Simulation summary

RbAgPuSe3 [Cmcm] | r²SCAN+rVV10 | rubidium electric field gradient (V_zz) 1.63 ×10²¹ V/m² | EFG asymmetry parameter η at the Rb site 0.02 | Rb quadrupolar coupling constant C_Q (absolute value) 5.26 MHz | max. NQR freq. (Rb) 2.63 MHz | silver electric field gradient (V_zz) -3.33 ×10²¹ V/m² | EFG asymmetry parameter η at the Ag site 0.12
CrVO3 [C2] | r²SCAN+U | E_form -2.4 eV atom⁻¹
Rh3AgCu2Al2 [Pmmm] | HSE06 | DOS within ~0.2 eV of E_F 0.209 states/eV per atom
Mg30ZnTiO32 [P4/mmm] | r²SCAN+U | separation of the two highest valence bands in the VBM spin channel 0.00 eV
Rb3Sc3CrSe8 [R-3m] | r²SCAN + spin-orbit coupling | MAE per unit volume -0.024 MJ/m³ | MCA energy -0.063 meV per magnetic atom | total spin magnetisation (μ₀M_spin) 0.07 T
Tl2YAcS4 [P2/m] | r²SCAN+rVV10 | Tl 6s electron count per atom (filled states) 1.9 | VBM-referenced center of mass of the occupied Tl 6s partial DOS -4.40 eV | Tl 6p electron count per atom (filled states) 0.9 | Y 4d electron count per atom (filled states) 1.7 | Ac 6d electron count per atom (filled states) 1.8 | Ac 5f electron count per atom (filled states) 0.5
YAG (Y3Al5O12), Ru at the Y position | HSE06 | transition level ε(-1/-2) measured from the VBM 5.22 eV | transition level ε(-1/-2) measured down from the CBM 1.09 eV | transition level ε(-2/-3) measured from the VBM 6.10 eV | transition level ε(-2/-3) measured down from the CBM 0.20 eV
Ca2PaRh2 [C2/c] | r2SCAN | interband part of Im ε(ω) at a photon energy of 0.5 eV 38 | interband part of Im ε(ω) at a photon energy of 0.75 eV 26 | interband part of Im ε(ω) at a photon energy of 1 eV 26 | interband part of Im ε(ω) at a photon energy of 1.25 eV 25 | interband part of Im ε(ω) at a photon energy of 1.5 eV 21 | interband part of Im ε(ω) at a photon energy of 2 eV 15
Cs3AuI2 [I4/mmm] | N12 | lowest optical phonon frequency at Γ (imaginary shown as negative) 16.17 1/cm
Ba6Mn2N6O [R-3] | PET-OMat-S (machine-learned potential) | shear modulus (VRH average) 26.36 GPa | VRH Young's modulus 67.04 GPa | stiffness matrix element C11 93.87 GPa | stiffness matrix element C12 29.08 GPa | stiffness matrix element C13 31.01 GPa | stiffness matrix element C33 73.10 GPa
crystalline W3VC4/a-HfO2, with 2 O/nm² at the interface | r²SCAN with HSE06 band edges (remark: a learned potential made the glass; doubtful) | E_F − E_v at the interface 3.298 eV
Al2HfO5 glass, Rh at the Al position, averaged over sites | HSE06 (remark: this method missed its lab check; a learned potential made the glass) | vertical level position in the gap measured from E_V, charge change -1 to 0 1.55 eV | vertical trap depth below the conduction band edge for q = -1 → 0 4.18 eV | vertical level position in the gap measured from E_V, charge change -1 to -2 5.65 eV | vertical trap depth below the conduction band edge for q = -1 → -2 0.08 eV | vertical level position in the gap measured from E_V, charge change -2 to -1 2.81 eV | vertical trap depth below the conduction band edge for q = -2 → -1 2.92 eV
ScTa5C5 [C2/m] | r2SCAN | modulus of rigidity 178 GPa | Young's modulus (Y) 440 GPa
SrAgSn [Imm2] | r2SCAN | unscreened intraband plasma energy 2.77 eV | smallest eigenvalue of the unscreened plasma frequency tensor 2.43 eV | lowest plasmon frequency 7.57 eV | solar-weighted absorptance of an optically thick sample 52 % | luminous transmittance T_lum for a 10 nm thin film 18 % | bandwidth of hyperbolic dispersion 0.00 eV
Ta3VC2As2 [P3m1] | r2SCAN | Ta 5d PDOS at E_F (states/eV/Ta atom) 0.44 | V 3d PDOS at E_F (states/eV/V atom) 1.04 | C 2p PDOS at E_F (states/eV/C atom) 0.074 | As 4s PDOS at E_F (states/eV/As atom) 0.014 | As 4p PDOS at E_F (states/eV/As atom) 0.15
ZnAlSiN3 [P21] | GW (G0W0 from HSE06) | computed E_gap 5.6 eV